Computed values

* Cu2O grown at 575 °C (anion share 1) with Na at a doping level of 10^17.5 cm⁻³: HSE06 defect energies in mass-action equilibrium log₁₀ of the free-hole density n_h in cm⁻³ 17.13
* InTe (R3m), sheet, 2 layers: PET-MAD-S 1.6+D3(BJ) (machine-learned potential) cleavage energy E_cl 0.3 J m⁻²
* YNiAl2 (Cmcm): r2SCAN ρ 4.72 g cm⁻³, E_hull (compound itself excluded from the hull) -39 meV/atom, E_coh 4.67 eV/atom, DOS at the Fermi level 0.38 per eV per atom
* TaNb2 (Fd-3m): WC average volume per atom 18 Å³ per atom
* CoNi14In7 (Amm2), compare: mixture: PBEsol GGA-PBEsol atomic volume 13.63 Å³ per atom, energy of formation ΔE_f (GGA-PBEsol) -0.097 eV/atom, PBEsol max. site moment 1.32 μB
* Ag2BC2 (I4/mmm), lattice fixed to that of Sc2BC2: PBEsol electronic density of states near the Fermi level (within about 0.2 eV) 0.612 states/eV per atom, unscreened plasma energy averaged over polarisation directions 5.176 eV, intraband plasma frequency ω_p (E ∥ ab) 5.748 eV, c-axis Drude plasma frequency 3.779 eV, direction-averaged resistivity scaling figure of merit (ρ_0λ) 8.696 10⁻¹⁶ Ω m², ab-plane ρ × λ 7.644 10⁻¹⁶ Ω m²
* HfSSe (P-3m1), sheet, 1L: PBE+D3(BJ) cleavage energy E_cl 0.4 J m⁻²
* rock-salt SrTe (Fm-3m): LDA average volume per atom 35 Å³ per atom
* LuTeI (Pmmn): HSE06+D3 net spin moment 0.0 μB/atom
* Dy3Y2Pd2Pb (C2/m): r2SCAN (remark: 4f levels left out) computed E_g 0.0 eV
* LuAg4In (F-43m): r2SCAN average volume per atom 20 Å³ per atom
* Mg3Nb6O11 (P-3m1): PBE ρ 5.55 g cm⁻³, E_hull (compound itself excluded from the hull) -9 meV/atom, E_coh 6.47 eV/atom
* RbMnAs (P4/nmm): HSE06 computed E_g 1.7 eV
* BaFe2O4 (P6322): r2SCAN+U fit to orders, Monte Carlo Néel point from a spin-model fit to magnetic orders 865 K [expt.: BaFe2O4 (orthorhombic, Cmc21): Néel temperature 880 K]
* RuCuAl2 (Fm-3m): r2SCAN average volume per atom 13 Å³ per atom
* NbWS2Se2 (P-6m2), Ta substituting for Nb, 1 in 4: PBE+D3(BJ) substitution energy E_sub 0.2 eV